Calculated properties

Crystal; Space group; Functional; Remark; Result
ReTe2; No. 205; rev-vdW-DF2; -; "cell volume 279.4 Å³; number of atoms in the cell 12; volume per atom 23.28 Å³"
Ti3S4SeTe; No. 156; GFN1-xTB (tight binding); doubtful: it relaxed to a cell whose proportions differ from the given one's by over 8%; conventional cell volume (9 atoms) 160.9 Å³
SrPd2P; No. 62; r2SCAN; -; "cell volume V 300.0 Å³; number of formula units Z 4"
Zr2CSn MAX phase; No. 194; r2SCAN; -; volume of the conventional unit cell (8 atoms) 144.6 Å³
VNbC2; No. 123; PBE; -; cell volume (4 atoms) 41.07 Å³
CaPbZr2O6; No. 1; r2SCAN; -; conventional cell volume (40 atoms) 552.4 Å³
Eu4SSe2Te; No. 65; r2SCAN; -; conventional cell volume (16 atoms) 469.6 Å³
tetragonal CdP2; -; r²SCAN-L; -; "unit cell volume 564.2 Å³; number of atoms in the cell 24"
Hf2SnS4TeSe; No. 8; rVV10; -; unit-cell volume (Z = 2) 468.3 Å³
arsenopyrite-type CoSb2; -; r2SCAN; -; cell volume V (Z = 4) 241.0 Å³
InSn2Cl5; No. 140; r2SCAN; -; "unit cell volume 910.7 Å³; number of formula units Z 4; volume per atom 28.46 Å³"
NdP5O14; Pmna; r2SCAN; -; conventional cell volume (Z = 4) 1046 Å³
NaScHf2O6; No. 121; PBEsol; -; "conventional cell volume 243.2 Å³; number of formula units Z 2"
TaNi3; No. 221; r2SCAN; -; conventional cell volume (4 atoms) 48.62 Å³
AcHf2N3; Immm; r2SCAN; -; "unit cell volume (Z = 2) 178.0 Å³; volume per atom 14.83 Å³"
Pd4CuAl3; No. 123; r²SCAN+SOC; -; "conventional cell volume 111.2 Å³; number of formula units Z 1"